{"compound": "monoclinic AsSeI", "space_group": "P2₁/c", "method": "r²SCAN+rVV10", "enthalpy of formation [eV atom⁻¹]": -0.18}
{"compound": "tetragonal LaIr₄Si₂", "space_group": "P4₂/mnm", "method": "r2SCAN", "enthalpy of formation [eV atom⁻¹]": -0.80}
{"compound": "rhombohedral Sr₂Pd₃Sb", "space_group": "R-3m", "method": "r2SCAN", "enthalpy of formation [eV atom⁻¹]": -0.76}
{"compound": "tetragonal CrCo₃", "space_group": "I4/mmm", "method": "PBEsol", "remark": "doubtful", "enthalpy of formation [eV atom⁻¹]": 0.02}